At the r2SCAN+rVV10 with HSE06 band edges level, the fcc Co(110)/Pb$_3$O$_4$(100) contact (remark: this method failed a lab check: a barrier's change between two metals on one substrate) shows a φ$_{Bn}$ of -0.0366 eV and a φ$_{Bp}$ of 1.78 eV.

At the r2SCAN level, Ga$_2$IrMgBa [P4/mmm] shows a Ba 5p electron count per atom (filled states) of 5.9, an occupied Ba 5p band center relative to the Fermi level of -14.24 eV, an Ir 5d electron count per atom (filled states) of 8.2, an occupied Ir 5d band center relative to the Fermi level of -3.45 eV, a Ga 4s electron count per atom (filled states) of 1.4 and an occupied Ga 4s band center relative to the Fermi level of -6.64 eV.